Calculated properties

PET-MAD, on structures that it relaxed and DFT didn't run on ThOsIrAsP (space group P4/nmm), (001) surface (remark: on the Th side of (001), with the saddle 0.77 eV below the gas) finished: MLIP activation barrier Ea for N2 dissociation from the gas phase at MLIP-optimized geometries = 0.00 eV
PET-MAD (on structures that it relaxed, not DFT) run on Ni4MgDy (space group F-43m, no. 216), (111) facet finished: MLIP activation barrier Ea for N2 dissociation from the gas phase at MLIP-optimized geometries = 0.22 eV, ΔE‡(N2* dissociation, MLIP//MLIP) = 1.55 eV